* VMnFe$_6$ (space group #200): r²SCAN unit-cell volume (Z = 1) 97.84 Å³
* K$_2$Au$_2$SnS$_4$ (space group #2): SCAN volume of the conventional unit cell (18 atoms) 490.9 Å³
* MgScInSiO$_6$ (space group #146): HSE volume of the unit cell (hexagonal axes, Z = 3) 305.9 Å³
* Nb$_2$Rh$_2$B$_3$ (space group #62): r²SCAN unit-cell volume (Z = 4) 323.1 Å³, volume per atom 11.54 Å³
* Pd (space group Fm-3m): GGA-PBE unit cell volume (4 atoms) 61.45 Å³, volume per atom 15.36 Å³
* TaW$_2$Mo (space group #47): PET-OMAD-S (machine-learned potential) cell volume V 64.01 Å³, number of atoms in the cell 4
* YGa$_2$Si$_2$ (space group #164): HSEsol+SOC volume of the unit cell 98.07 Å³, number of formula units Z 1, volume per atom 19.61 Å³
* Ce2YLuO6 (space group P3m1): GGA-PBEsol cell volume V 138.3 Å³, number of formula units Z 1